monoclinic calcium pyroniobate, electrons in the conduction band | r2SCAN + SOC | peak relaxation-time-normalized power factor at room temperature with S at least 100 μV K⁻¹ in absolute value: 4.4 ×10¹⁰ W/(m K² s)